Computed values

Calculations on SbPSe [Immm] with HSE06 yield a unit cell volume of 279.2 Å³ and a number of atoms in the cell of 12.
Calculations on tetragonal GaAgS₂ with PET-OMAD-S (machine-learned potential) yield a conventional cell volume (16 atoms) of 335.3 Å³.
With HSE03, we obtain for GaZn₂MgCa [#119] a cell volume of 210.0 Å³ and a number of atoms in the cell of 10.
With r2SCAN, we obtain for Pd3SnO8 [P21/c] a unit cell volume of 260.9 Å³ and a number of atoms in the cell of 24.
With SevenNet-l3i5 (machine-learned potential), we obtain for AgGaOS [P3m1] a unit cell volume (4 atoms) of 67.12 Å³.
With PBEsol, we obtain for Al₂In₄P₃Sb₂As [#146] a conventional cell volume (hexagonal axes) of 963.3 Å³, a number of atoms in the cell of 36 and a volume per atom of 26.76 Å³.
With PET-OMat-S (machine-learned potential), we obtain for TaVWN3 [Amm2] a unit cell volume of 120.3 Å³ and a number of formula units Z of 2.
Calculations on Cs4NiO5 [C2/m] with r2SCAN+U yield a unit cell volume of 1012 Å³ and a number of atoms in the cell of 40.
Calculations on SnCdPAs [#24] with PBEsol+D3(BJ) yield a unit cell volume of 417.8 Å³ and a number of atoms in the cell of 16.
With PBEsol, we obtain for NiScSi₃ [#65] a unit-cell volume of 297.5 Å³ and a number of formula units Z of 4.
Calculations on Cu2O(SeO3)2 [Pba2] with r2SCAN+rVV10 yield a unit cell volume (Z = 2) of 267.5 Å³.
Calculations on YCO₃F [#189] with PBEsol yield a unit cell volume (18 atoms) of 192.0 Å³.
Calculations on AlNiTiCo [#47] with EAM (force field) yield a unit cell volume (4 atoms) of 55.54 Å³.
Calculations on YGaN2 [R-3m] with PBE yield a volume of the unit cell (hexagonal axes) of 146.6 Å³ and a number of formula units Z of 3.
Calculations on RuCr₆ [#65] with r2SCAN yield a volume of the unit cell of 1462 Å³ and a number of formula units Z of 16.
Calculations on CaCs₂H₄ [#139] with r2SCAN yield a unit cell volume (14 atoms) of 327.0 Å³ and a volume per atom of 23.36 Å³.
With r2SCAN+D4, we obtain for Ge₂Te₃Br₄ [#164] a cell volume (9 atoms) of 286.4 Å³.
With rev-vdW-DF2, we obtain for Bi4Se3Te3 [R3m] a volume of the unit cell (hexagonal axes) of 952.7 Å³ and a number of formula units Z of 3.
With WC, we obtain for Al₂Ti [#139] a unit-cell volume of 95.53 Å³ and a number of formula units Z of 2.
With PET-OMAD-S (machine-learned potential), we obtain for Hg₃ZnS₄ [#160] a cell volume (hexagonal axes) of 568.6 Å³ and a number of formula units Z of 3.
Calculations on TlSeO2F [P21/m] with PBEsol yield a volume of the unit cell of 192.8 Å³, a number of formula units Z of 2 and a volume per atom of 19.27 Å³.
With PET-MAD-S 1.6 (machine-learned potential), we obtain for CaBPF₁₀ [#189] a conventional cell volume (39 atoms) of 465.2 Å³.
Calculations on Ba2CeF8 [I4/mmm] with r2SCAN yield a unit cell volume of 439.8 Å³ and a number of atoms in the cell of 22.
With HSE06, we obtain for cubic TiSrO₃ a volume of the conventional unit cell of 59.22 Å³ and a number of atoms in the cell of 5.